YTa2Rh3 (P4/mmm) by LDA → density of states within about 0.2 eV of the Fermi level 0.999 states/eV per atom
Ta2C (tantalum hemicarbide) (R-3m, rhombohedral) by mBEEF → density of states within about 0.2 eV of the Fermi level 0.578 states/eV per atom, mean Fermi velocity 3.953 10⁵ m/s
Ta4Pd (Fmmm, orthorhombic) by HSE06 → density of states within about 0.2 eV of the Fermi level 0.782 states/eV per atom
IrRhZnAl (F-43m, cubic), -1.6% equibiaxial strain in (110) by OFR2 → density of states within about 0.2 eV of the Fermi level 0.245 states/eV per atom, mean Fermi velocity 9.203 10⁵ m/s, energy relative to the unstrained cell 10.08 meV/atom, mean in-plane stress, positive in tension -7.531 GPa
Ba3Ga4Si2 (C2/m, monoclinic), (110) face, 4.0 Å thin film by PBEsol (remark: doubtful: the average over energy may be far from the value at the Fermi level itself, and can even change the other way) → density of states within about 0.2 eV of the Fermi level 0.600 states/eV per atom
AlPtCu4 (F-43m), on the lattice of MgPtCu4 by HSE06 → density of states within about 0.2 eV of the Fermi level 0.273 states/eV per atom
GdSnN (P4/nmm), at 2 GPa by PBEsol → density of states within about 0.2 eV of the Fermi level 0.478 states/eV per atom, spin polarisation near the Fermi level 17.80 %, largest spin moment on one atom 6.741 μB
LaNi3Cu2 (P6/mmm, hexagonal), +2.4% equibiaxial strain in (0001) by PBEsol → density of states within about 0.2 eV of the Fermi level 0.592 states/eV per atom, energy relative to the unstrained cell 12.36 meV/atom, mean in-plane stress, positive in tension 5.603 GPa
Zr3TaC2N2 (R-3m, rhombohedral), -3% equibiaxial strain in (0001) by PBEsol → density of states within about 0.2 eV of the Fermi level 0.291 states/eV per atom, energy relative to the unstrained cell 36.89 meV/atom, mean in-plane stress, positive in tension -17.21 GPa
SrNiPdSi (P-3m1, trigonal) by LDA → density of states within about 0.2 eV of the Fermi level 0.559 states/eV per atom
Mo2IrCo5 (Amm2), +0.75% shear strain between [010] and [100] by r²SCAN → density of states within about 0.2 eV of the Fermi level 0.577 states/eV per atom, spin polarisation near the Fermi level 17.11 %, largest spin moment on one atom 1.145 μB, energy relative to the unstrained cell 0.233 meV/atom, shear stress 0.821 GPa
Au6InSb (Pmm2, orthorhombic) by r²SCAN (remark: doubtful: the k-mesh, or the interpolation on it, may be too coarse) → density of states within about 0.2 eV of the Fermi level 0.291 states/eV per atom
AlTiSiN (P63mc, hexagonal), (10-10) face, 9.8 Å thin film by LDA (remark: doubtful: the cells may differ in a second way, such as a distortion that only some of them made, so their differences needn't come from the stated change) → density of states within about 0.2 eV of the Fermi level 0.555 states/eV per atom
CaPdAg4 (F-43m, cubic) by r2SCAN+SOC → density of states within about 0.2 eV of the Fermi level 0.260 states/eV per atom
PdNiGaAl (P4mm) by MS0 → density of states within about 0.2 eV of the Fermi level 0.352 states/eV per atom, mean Fermi velocity 7.972 10⁵ m/s
W3Mo2 (R-3m, rhombohedral), (0001) face, 9.1 Å thin film by MS-PBEl → density of states within about 0.2 eV of the Fermi level 0.662 states/eV per atom